First-principles data

Zn3Si (P63/mmc, #194); GGA-PBEsol; unit cell volume: 117.9 Å³; number of formula units Z: 2
berlinite-type GaPO4; SevenNet-l3i5 (machine-learned potential); unit-cell volume: 244.4 Å³; number of formula units Z: 3; volume per atom: 13.58 Å³
Sn3TeO4Br2 (Amm2, #38); r²SCAN; unit cell volume (20 atoms): 397.0 Å³; volume per atom: 19.85 Å³
PrTiGe (P4/nmm); GGA-PBEsol; conventional cell volume (Z = 2): 125.2 Å³; volume per atom: 20.87 Å³